La₃PtGa₅O₁₄ (space group P321) by HSE -> computed minimum direct energy gap 4.26 eV, computed E_g (with SOC) 4.06 eV, computed E_g^dir (with SOC) 4.18 eV
Rb2SrCdBr6 (space group P21/c) by HSE -> computed minimum direct energy gap 4.78 eV, computed E_g (with SOC) 4.54 eV, computed E_g^dir (with SOC) 4.61 eV
pyrite-type cobalt phosphosulfide by r²SCAN -> computed minimum direct energy gap 1.74 eV
K3Tl3NiBr8 (space group R-3m) by HSE -> computed minimum direct energy gap 3.21 eV, computed E_g (with SOC) 3.06 eV